Computed values

With PBE+D3, we obtain for rock-salt lanthanum monosulphide (Fm-3m) a volume of the conventional unit cell (8 atoms) of 199.9 Å³. Calculations on HfCr₃C₂N₂ (P-1) with DFT (PBEsol) (remark: doubtful: it relaxed to a cell whose proportions differ from the given one's by over 8%) yield a volume of the conventional unit cell of 72.56 Å³ and a number of formula units Z of 1. Calculations on pyrite-type RhSe2 (Pa-3) with LAK yield a volume of the conventional unit cell of 237.5 Å³ and a number of formula units Z of 4. Calculations on Sc2S (P4/nmm) with MACE-MPA-0 (machine-learned potential) yield a volume of the conventional unit cell of 122.7 Å³ and a number of atoms in the cell of 6. With r2SCAN+rVV10, we obtain for BaCuSiTe3 (Pc) a volume of the conventional unit cell (24 atoms) of 744.0 Å³. With DFT (PBEsol), we obtain for Sr₃PbS₄ (Pm-3m) a volume of the conventional unit cell (Z = 1) of 211.2 Å³. With AM05, we obtain for B2 YAu (Pm-3m) a volume of the conventional unit cell of 44.55 Å³ and a number of atoms in the cell of 2. With DFT (LDA), we obtain for GaF (Imma) a volume of the conventional unit cell of 130.0 Å³, a number of formula units Z of 4 and a volume per atom of 16.25 Å³. Calculations on ZrTi3Co4Sb4 (P-43m) with DFT (r2SCAN) yield a volume of the conventional unit cell of 206.6 Å³ and a number of formula units Z of 1. Calculations on BaCdSb₂ (Pnma) with r2SCAN+rVV10 yield a volume of the conventional unit cell of 515.2 Å³ and a number of formula units Z of 4. Calculations on RbFeO₆Cl (P312) with LDA+U yield a volume of the conventional unit cell of 115.8 Å³ and a number of atoms in the cell of 9. Calculations on Ga₃AlP₂As₂ (Cm) with PET-OMat-S+D3(BJ) (machine-learned potential) yield a volume of the conventional unit cell (16 atoms) of 343.6 Å³.